| compound | symmetry | system | functional | remark | result |
|---|---|---|---|---|---|
| akimotoite (magnesium metasilicate) | R-3, rhombohedral | - | r²SCAN | - | mean Mg on-site force constant 201 N/m; mean Si on-site force constant 506 N/m; mean O on-site force constant 320 N/m |
| YAu2Zn4 | P42/mnm | - | r²SCAN | - | modulus of rigidity 16.6 GPa; elastic modulus (E) 47.2 GPa; Poisson ratio 0.42; density 10 g/cm³; hydrostatic bulk modulus 101 GPa; elastic anisotropy (universal index) 4.6 |
| ordered Mg1.5Zn0.5Au | Cmmm, orthorhombic | - | TPSS | doubtful: the k-mesh, or the interpolation on it, may be too coarse | DOS near EF (about ±0.2 eV) 0.267 states/eV per atom |
| VB2O4 | C2/c, monoclinic | temperature: 300, grain: 20 | Boltzmann equation in the hybrid HSE06 | without scattering by spins | HSE06-BTE ⟨κl⟩ at 300 K 39.17 W/m·K; lowest principal lattice thermal conductivity (LTC) at 300 K from an HSE06 phonon BTE calculation 33.08 W/m·K; lattice thermal conductivity anisotropy ratio κ_max/κ_min at 300 K (BTE, HSE06) 1.44; HSE06 mean lattice thermal conductivity κ_lat at 300 K including boundary scattering in 20 nm grains 11.1 W/m·K |
| ScAg2Zn | Fm-3m, cubic | - | r2SCAN+D3(BJ)-ATM+SOC | - | volume per atom 17.2 Å³ per atom |
| FeBAs2O6 | C2/c | at 300 K | r2SCAN+U+rVV10 | - | median mean free path of heat-carrying phonons 12 nm; median velocity of the phonons responsible for heat conduction 2.1 km/s; median heat-carrier lifetime 5.4 ps |
| Sc2Ir3Ga | R-3m, rhombohedral | - | r2SCAN+rVV10 | - | DOS near EF (about ±0.2 eV) 0.616 states/eV per atom |
| TiPt8 | I4/mmm, tetragonal | - | r²SCAN | - | high-energy cut-off of the phonon spectrum 29 meV |